Computed values

We ran r²SCAN+D3(BJ) on SrYAuSe3 in P2_1/m, monoclinic and found that its volume of the unit cell is 306.5 Å³, its number of formula units Z is 2 and its volume per atom is 25.54 Å³. We ran PBE+D4 on Al4TeSe2S in P3m1, trigonal and found that its cell volume V is 200.6 Å³, its number of formula units Z is 1 and its volume per atom is 25.08 Å³. When La4BiO4I in C2/m is calculated with r²SCAN+rVV10, the conventional cell volume is 912.8 Å³, the number of formula units Z is 4 and the volume per atom is 22.82 Å³. When cassiterite (stannic oxide) is calculated with GGA-PBEsol, the conventional cell volume is 73.28 Å³ and the number of formula units Z is 2. When YCuP in P-62m, hexagonal is calculated with PET-OMat-S (machine-learned potential), the cell volume is 155.3 Å³ and the number of atoms in the cell is 9. When MnAl5Cd in Ama2, orthorhombic is calculated with PET-OMat-S (machine-learned potential), the cell volume V (Z = 4) is 460.3 Å³. When InGa2AlAs4 in P3m1, trigonal is calculated with r²SCAN, the cell volume is 193.3 Å³ and the number of atoms in the cell is 8. When defect chalcopyrite HgAl2S4 is calculated with PET-MAD-S 1.6 (machine-learned potential), the cell volume is 319.0 Å³ and the number of atoms in the cell is 14. We ran GGA-PBEsol on Ge4SOTe2 in Fmm2, orthorhombic and found that its unit cell volume is 810.4 Å³ and its number of formula units Z is 4. We ran GGA-PBEsol on WP in P-6m2 and found that its unit-cell volume is 28.56 Å³, its number of atoms in the cell is 2 and its volume per atom is 14.28 Å³. We ran r²SCAN+U on UVF6 in R-3, rhombohedral and found that its unit-cell volume (hexagonal axes) is 381.1 Å³, its number of formula units Z is 3 and its volume per atom is 15.88 Å³. We ran r²SCAN+rVV10 on CSi3 in R-3m, rhombohedral and found that its conventional cell volume (hexagonal axes) is 351.8 Å³ and its number of atoms in the cell is 24. We ran GGA-PBEsol on Ba2PdO3 in Immm, orthorhombic and found that its unit cell volume (Z = 2) is 203.6 Å³. When Sr2Te3Se in P1, triclinic is calculated with MACE-MPA-0 (machine-learned potential), the volume of the unit cell is 212.8 Å³ and the number of formula units Z is 1. We ran r²SCAN on MgB2SiO6 in R-3, rhombohedral and found that its unit-cell volume (hexagonal axes, 30 atoms) is 245.7 Å³. When WO3 in P6mm is calculated with r²SCAN, the conventional cell volume is 182.3 Å³ and the number of atoms in the cell is 12. When LaZnIn in P6_3mc, hexagonal is calculated with PET-MAD-S 1.6 (machine-learned potential), the cell volume V is 153.7 Å³ and the number of atoms in the cell is 6. We ran SevenNet-l3i5+D3(BJ) (machine-learned potential) on scandium tantalate in C2/c, monoclinic and found that its volume of the conventional unit cell is 266.3 Å³ and its number of atoms in the cell is 24. When FeCo2Ni in I-4m2 is calculated with GGA-PBEsol, the cell volume V is 84.49 Å³ and the number of formula units Z is 2. When MgSb2SiTe6 in P3, trigonal is calculated with r²SCAN+rVV10, the unit cell volume is 2547 Å³ and the number of atoms in the cell is 80. We ran r²SCAN on Sc4FeRuPd2 in P4/mmm, tetragonal and found that its unit cell volume (Z = 1) is 133.8 Å³. When Ti2SiGeO8 in I-4m2 is calculated with TPSS, the cell volume is 248.6 Å³ and the number of formula units Z is 2. When TiCu2Ga in F-43m, cubic is calculated with r²SCAN+SOC, the cell volume is 213.9 Å³ and the number of atoms in the cell is 16. We ran PET-OMat-S (machine-learned potential) on SrCaAu2Pb2 in P-3m1, trigonal and found that its volume of the conventional unit cell is 164.8 Å³ and its number of formula units Z is 1.